Within PBEsol+D3, triclinic C₇H₅Br₂NO₂ (space group #2) (at 3 GPa) (remark: doubtful) is found to have a directionally averaged hole effective mass (harmonic mean) of 2.485 m_e.
InAl6P4Sb3 (space group Cm) was studied in DFT (PBEsol) (remark: doubtful: the gap is so narrow that the bands may be inverted), where its directionally averaged hole effective mass (harmonic mean) equals 0.340 m_e.
Within rev-vdW-DF2, trigonal W₄SeTe₇ (space group #156) is found to have a directionally averaged hole effective mass (harmonic mean) of 1.343 m_e.
Within DFT (PBEsol), orthorhombic K₃AgCl₄ (space group #65) (remark: doubtful) is found to have a directionally averaged hole effective mass (harmonic mean) of 4.200 m_e.